W3MoSe6S2 (No. 156), CB electrons; HSE06+SOC; 600 K Seebeck coefficient when doped to 1e+18 carriers per cubic centimeter: -489 μV K⁻¹; 600 K Seebeck coefficient when doped to 1e+19 carriers per cubic centimeter: -292 μV K⁻¹; 600 K Seebeck coefficient when doped to 1e+20 carriers per cubic centimeter: -103 μV K⁻¹
Ba4AgAuO6 (No. 63), p-type transport; r2SCAN+SOC; 600 K Seebeck coefficient when doped to 1e+18 carriers per cubic centimeter: 648 μV K⁻¹; 600 K Seebeck coefficient when doped to 1e+19 carriers per cubic centimeter: 450 μV K⁻¹; 600 K Seebeck coefficient when doped to 1e+20 carriers per cubic centimeter: 257 μV K⁻¹; 600 K Seebeck coefficient when doped to 1e+21 carriers per cubic centimeter: 91 μV K⁻¹
YbClF (No. 129), CB electrons; HSE06+SOC; 600 K Seebeck coefficient when doped to 1e+18 carriers per cubic centimeter: -505 μV K⁻¹; 600 K Seebeck coefficient when doped to 1e+19 carriers per cubic centimeter: -309 μV K⁻¹; 600 K Seebeck coefficient when doped to 1e+20 carriers per cubic centimeter: -136 μV K⁻¹
CuZn3InS5 (No. 1), CB electrons; HSE06+SOC; 600 K Seebeck coefficient when doped to 1e+18 carriers per cubic centimeter: -382 μV K⁻¹; 600 K Seebeck coefficient when doped to 1e+19 carriers per cubic centimeter: -195 μV K⁻¹; 600 K Seebeck coefficient when doped to 1e+20 carriers per cubic centimeter: -63 μV K⁻¹
Sr3SiO (No. 74), p-type transport; r2SCAN+SOC (remark: The undoped crystal's own electrons and holes change the coefficient by 10 μV/K or more up to 10¹⁸ per cm³ at 600 K and up to 10¹⁹ at 900 K, and the second set's often at heavier doping and lower temperature too. Those values hang on the gap, and on giving electrons and holes the same relaxation time. r2SCAN usually makes a gap too narrow. HSE06 gives these bands a gap of 0.58 eV); 600 K Seebeck coefficient when doped to 1e+18 carriers per cubic centimeter: 335 μV K⁻¹; 600 K Seebeck coefficient when doped to 1e+19 carriers per cubic centimeter: 310 μV K⁻¹; 600 K Seebeck coefficient when doped to 1e+20 carriers per cubic centimeter: 151 μV K⁻¹; 600 K Seebeck coefficient when doped to 1e+21 carriers per cubic centimeter: 53 μV K⁻¹
SrBiO3 (No. 146), p-type transport; r2SCAN+SOC (remark: The holes are so heavy that they may hop rather than move in bands, which the calculation assumes); 600 K Seebeck coefficient when doped to 1e+18 carriers per cubic centimeter: 854 μV K⁻¹; 600 K Seebeck coefficient when doped to 1e+19 carriers per cubic centimeter: 656 μV K⁻¹; 600 K Seebeck coefficient when doped to 1e+20 carriers per cubic centimeter: 457 μV K⁻¹; 600 K Seebeck coefficient when doped to 1e+21 carriers per cubic centimeter: 255 μV K⁻¹
AgIrS2 (No. 11), CB electrons; r2SCAN+SOC (remark: The undoped crystal's own electrons and holes change the coefficient by 10 μV/K or more up to 10¹⁸ per cm³ at 900 K, and the second set's often at heavier doping and lower temperature too. Those values hang on the gap, and on giving electrons and holes the same relaxation time. r2SCAN usually makes a gap too narrow. HSE06 gives these bands a gap of 1.82 eV); 600 K Seebeck coefficient when doped to 1e+18 carriers per cubic centimeter: -619 μV K⁻¹; 600 K Seebeck coefficient when doped to 1e+19 carriers per cubic centimeter: -421 μV K⁻¹; 600 K Seebeck coefficient when doped to 1e+20 carriers per cubic centimeter: -230 μV K⁻¹; 600 K Seebeck coefficient when doped to 1e+21 carriers per cubic centimeter: -84 μV K⁻¹
Ca4V2O9 (No. 165), p-type transport; HSE06+SOC (remark: The holes are so heavy that they may hop rather than move in bands, which the calculation assumes); 600 K Seebeck coefficient when doped to 1e+18 carriers per cubic centimeter: 868 μV K⁻¹; 600 K Seebeck coefficient when doped to 1e+19 carriers per cubic centimeter: 670 μV K⁻¹; 600 K Seebeck coefficient when doped to 1e+20 carriers per cubic centimeter: 471 μV K⁻¹; 600 K Seebeck coefficient when doped to 1e+21 carriers per cubic centimeter: 271 μV K⁻¹
LaTiAsO2 (No. 63), CB electrons; r2SCAN+SOC (remark: The undoped crystal's own electrons and holes change the coefficient by 10 μV/K or more up to 10¹⁹ per cm³ at 300 K, up to 10²⁰ at 600 K and up to 10²⁰ at 900 K, and the second set's often at heavier doping and lower temperature too. Those values hang on the overlap, and on giving electrons and holes the same relaxation time. r2SCAN can close a real gap. HSE06 gives these bands a gap of 0.04 eV); 600 K Seebeck coefficient when doped to 1e+18 carriers per cubic centimeter: -26 μV K⁻¹; 600 K Seebeck coefficient when doped to 1e+19 carriers per cubic centimeter: -43 μV K⁻¹; 600 K Seebeck coefficient when doped to 1e+20 carriers per cubic centimeter: -120 μV K⁻¹; 600 K Seebeck coefficient when doped to 1e+21 carriers per cubic centimeter: -47 μV K⁻¹
MgPdTeO6 (P-31c), holes; HSE06+SOC; 600 K Seebeck coefficient when doped to 1e+18 carriers per cubic centimeter: 828 μV K⁻¹; 600 K Seebeck coefficient when doped to 1e+19 carriers per cubic centimeter: 630 μV K⁻¹; 600 K Seebeck coefficient when doped to 1e+20 carriers per cubic centimeter: 431 μV K⁻¹; 600 K Seebeck coefficient when doped to 1e+21 carriers per cubic centimeter: 231 μV K⁻¹
Sr3Y2O6 (No. 139), p-type transport; HSE06+SOC; 600 K Seebeck coefficient when doped to 1e+18 carriers per cubic centimeter: 643 μV K⁻¹; 600 K Seebeck coefficient when doped to 1e+19 carriers per cubic centimeter: 445 μV K⁻¹; 600 K Seebeck coefficient when doped to 1e+20 carriers per cubic centimeter: 250 μV K⁻¹; 600 K Seebeck coefficient when doped to 1e+21 carriers per cubic centimeter: 112 μV K⁻¹
moly disulfide (No. 187), CB electrons; r2SCAN+SOC; 600 K Seebeck coefficient when doped to 1e+18 carriers per cubic centimeter: -714 μV K⁻¹; 600 K Seebeck coefficient when doped to 1e+19 carriers per cubic centimeter: -516 μV K⁻¹; 600 K Seebeck coefficient when doped to 1e+20 carriers per cubic centimeter: -320 μV K⁻¹; 600 K Seebeck coefficient when doped to 1e+21 carriers per cubic centimeter: -145 μV K⁻¹
C4H7N8NaO3 (No. 2), p-type transport; HSE06+SOC (remark: The holes are so heavy that they may hop rather than move in bands, which the calculation assumes); 600 K Seebeck coefficient when doped to 1e+18 carriers per cubic centimeter: 738 μV K⁻¹; 600 K Seebeck coefficient when doped to 1e+19 carriers per cubic centimeter: 540 μV K⁻¹; 600 K Seebeck coefficient when doped to 1e+20 carriers per cubic centimeter: 340 μV K⁻¹; 600 K Seebeck coefficient when doped to 1e+21 carriers per cubic centimeter: 131 μV K⁻¹
cotunnite-type plumbous bromide (No. 62), p-type transport; HSE06+SOC; 600 K Seebeck coefficient when doped to 1e+18 carriers per cubic centimeter: 820 μV K⁻¹; 600 K Seebeck coefficient when doped to 1e+19 carriers per cubic centimeter: 622 μV K⁻¹; 600 K Seebeck coefficient when doped to 1e+20 carriers per cubic centimeter: 423 μV K⁻¹; 600 K Seebeck coefficient when doped to 1e+21 carriers per cubic centimeter: 224 μV K⁻¹
Sr2TaN3 (No. 36), CB electrons; HSE06+SOC; 600 K Seebeck coefficient when doped to 1e+18 carriers per cubic centimeter: -501 μV K⁻¹; 600 K Seebeck coefficient when doped to 1e+19 carriers per cubic centimeter: -306 μV K⁻¹; 600 K Seebeck coefficient when doped to 1e+20 carriers per cubic centimeter: -131 μV K⁻¹; 600 K Seebeck coefficient when doped to 1e+21 carriers per cubic centimeter: -71 μV K⁻¹
LaTiO2N (I212121), holes; r2SCAN+SOC; 600 K Seebeck coefficient when doped to 1e+18 carriers per cubic centimeter: 682 μV K⁻¹; 600 K Seebeck coefficient when doped to 1e+19 carriers per cubic centimeter: 484 μV K⁻¹; 600 K Seebeck coefficient when doped to 1e+20 carriers per cubic centimeter: 287 μV K⁻¹; 600 K Seebeck coefficient when doped to 1e+21 carriers per cubic centimeter: 102 μV K⁻¹
rhodium monoboride (No. 194), p-type transport; HSE06+SOC; 600 K Seebeck coefficient when doped to 1e+18 carriers per cubic centimeter: 0 μV K⁻¹; 600 K Seebeck coefficient when doped to 1e+19 carriers per cubic centimeter: 0 μV K⁻¹; 600 K Seebeck coefficient when doped to 1e+20 carriers per cubic centimeter: 0 μV K⁻¹; 600 K Seebeck coefficient when doped to 1e+21 carriers per cubic centimeter: -1 μV K⁻¹
Sr4N2S (Cmcm), electrons; HSE06+SOC; 600 K Seebeck coefficient when doped to 1e+18 carriers per cubic centimeter: -436 μV K⁻¹; 600 K Seebeck coefficient when doped to 1e+19 carriers per cubic centimeter: -244 μV K⁻¹; 600 K Seebeck coefficient when doped to 1e+20 carriers per cubic centimeter: -93 μV K⁻¹
calcium indium oxide (No. 62), CB electrons; HSE06+SOC; 600 K Seebeck coefficient when doped to 1e+18 carriers per cubic centimeter: -422 μV K⁻¹; 600 K Seebeck coefficient when doped to 1e+19 carriers per cubic centimeter: -230 μV K⁻¹; 600 K Seebeck coefficient when doped to 1e+20 carriers per cubic centimeter: -79 μV K⁻¹
zinc monosulfide (No. 186), CB electrons; r2SCAN+SOC; 600 K Seebeck coefficient when doped to 1e+18 carriers per cubic centimeter: -377 μV K⁻¹; 600 K Seebeck coefficient when doped to 1e+20 carriers per cubic centimeter: -61 μV K⁻¹
BaGe2P2 (No. 105), CB electrons; r2SCAN+SOC (remark: The undoped crystal's own electrons and holes change the coefficient by 10 μV/K or more up to 10¹⁸ per cm³ at 900 K, and the second set's often at heavier doping and lower temperature too. Those values hang on the gap, and on giving electrons and holes the same relaxation time. r2SCAN usually makes a gap too narrow. HSE06 gives these bands a gap of 1.25 eV); 600 K Seebeck coefficient when doped to 1e+18 carriers per cubic centimeter: -592 μV K⁻¹; 600 K Seebeck coefficient when doped to 1e+19 carriers per cubic centimeter: -395 μV K⁻¹; 600 K Seebeck coefficient when doped to 1e+20 carriers per cubic centimeter: -210 μV K⁻¹; 600 K Seebeck coefficient when doped to 1e+21 carriers per cubic centimeter: -60 μV K⁻¹
LiSrTa2O6(OH) (No. 40), p-type transport; HSE06+SOC; 600 K Seebeck coefficient when doped to 1e+18 carriers per cubic centimeter: 761 μV K⁻¹; 600 K Seebeck coefficient when doped to 1e+19 carriers per cubic centimeter: 563 μV K⁻¹; 600 K Seebeck coefficient when doped to 1e+20 carriers per cubic centimeter: 367 μV K⁻¹; 600 K Seebeck coefficient when doped to 1e+21 carriers per cubic centimeter: 190 μV K⁻¹
Cu2Al2Te3Se (C2), holes; r2SCAN+SOC; 600 K Seebeck coefficient when doped to 1e+18 carriers per cubic centimeter: 579 μV K⁻¹; 600 K Seebeck coefficient when doped to 1e+19 carriers per cubic centimeter: 384 μV K⁻¹; 600 K Seebeck coefficient when doped to 1e+20 carriers per cubic centimeter: 211 μV K⁻¹; 600 K Seebeck coefficient when doped to 1e+21 carriers per cubic centimeter: 97 μV K⁻¹
thallium indium sulfide (No. 166), p-type transport; HSE06+SOC; 600 K Seebeck coefficient when doped to 1e+18 carriers per cubic centimeter: 540 μV K⁻¹; 600 K Seebeck coefficient when doped to 1e+19 carriers per cubic centimeter: 343 μV K⁻¹; 600 K Seebeck coefficient when doped to 1e+20 carriers per cubic centimeter: 156 μV K⁻¹; 600 K Seebeck coefficient when doped to 1e+21 carriers per cubic centimeter: 52 μV K⁻¹
BaAgInF6 (No. 149), p-type transport; HSE06+SOC (remark: The holes are so heavy that they may hop rather than move in bands, which the calculation assumes); 600 K Seebeck coefficient when doped to 1e+18 carriers per cubic centimeter: 864 μV K⁻¹; 600 K Seebeck coefficient when doped to 1e+19 carriers per cubic centimeter: 666 μV K⁻¹; 600 K Seebeck coefficient when doped to 1e+20 carriers per cubic centimeter: 467 μV K⁻¹; 600 K Seebeck coefficient when doped to 1e+21 carriers per cubic centimeter: 267 μV K⁻¹
In7AlAs8 (No. 216), CB electrons; r2SCAN+SOC (remark: The undoped crystal's own electrons and holes change the coefficient by 10 μV/K or more up to 10¹⁸ per cm³ at 900 K, and the second set's often at heavier doping and lower temperature too. Those values hang on the gap, and on giving electrons and holes the same relaxation time. r2SCAN usually makes a gap too narrow. HSE06 gives these bands a gap of 0.63 eV); 600 K Seebeck coefficient when doped to 1e+18 carriers per cubic centimeter: -174 μV K⁻¹; 600 K Seebeck coefficient when doped to 1e+19 carriers per cubic centimeter: -71 μV K⁻¹
PrBi2O4I (No. 123), p-type transport; HSE06; 600 K Seebeck coefficient when doped to 1e+18 carriers per cubic centimeter: 680 μV K⁻¹; 600 K Seebeck coefficient when doped to 1e+19 carriers per cubic centimeter: 482 μV K⁻¹; 600 K Seebeck coefficient when doped to 1e+20 carriers per cubic centimeter: 285 μV K⁻¹; 600 K Seebeck coefficient when doped to 1e+21 carriers per cubic centimeter: 113 μV K⁻¹
Sr6BiAl(BO3)6 (No. 148), p-type transport; HSE06+SOC; 600 K Seebeck coefficient when doped to 1e+18 carriers per cubic centimeter: 729 μV K⁻¹; 600 K Seebeck coefficient when doped to 1e+19 carriers per cubic centimeter: 530 μV K⁻¹; 600 K Seebeck coefficient when doped to 1e+20 carriers per cubic centimeter: 331 μV K⁻¹; 600 K Seebeck coefficient when doped to 1e+21 carriers per cubic centimeter: 120 μV K⁻¹
rubidium tetrafluoroaurate(III) (No. 140), p-type transport; r2SCAN+SOC (remark: The holes are so heavy that they may hop rather than move in bands, which the calculation assumes); 600 K Seebeck coefficient when doped to 1e+18 carriers per cubic centimeter: 834 μV K⁻¹; 600 K Seebeck coefficient when doped to 1e+19 carriers per cubic centimeter: 636 μV K⁻¹; 600 K Seebeck coefficient when doped to 1e+20 carriers per cubic centimeter: 437 μV K⁻¹; 600 K Seebeck coefficient when doped to 1e+21 carriers per cubic centimeter: 235 μV K⁻¹
Aurivillius-phase BBN, p-type transport; r2SCAN+SOC; 600 K Seebeck coefficient when doped to 1e+18 carriers per cubic centimeter: 726 μV K⁻¹; 600 K Seebeck coefficient when doped to 1e+19 carriers per cubic centimeter: 528 μV K⁻¹; 600 K Seebeck coefficient when doped to 1e+20 carriers per cubic centimeter: 330 μV K⁻¹; 600 K Seebeck coefficient when doped to 1e+21 carriers per cubic centimeter: 142 μV K⁻¹
YBiO4 (No. 88), CB electrons; HSE06+SOC; 600 K Seebeck coefficient when doped to 1e+18 carriers per cubic centimeter: -471 μV K⁻¹; 600 K Seebeck coefficient when doped to 1e+19 carriers per cubic centimeter: -276 μV K⁻¹; 600 K Seebeck coefficient when doped to 1e+20 carriers per cubic centimeter: -110 μV K⁻¹
Hg3Te2Cl2 (No. 199), p-type transport; r2SCAN+SOC; 600 K Seebeck coefficient when doped to 1e+18 carriers per cubic centimeter: 801 μV K⁻¹; 600 K Seebeck coefficient when doped to 1e+19 carriers per cubic centimeter: 603 μV K⁻¹; 600 K Seebeck coefficient when doped to 1e+20 carriers per cubic centimeter: 404 μV K⁻¹; 600 K Seebeck coefficient when doped to 1e+21 carriers per cubic centimeter: 206 μV K⁻¹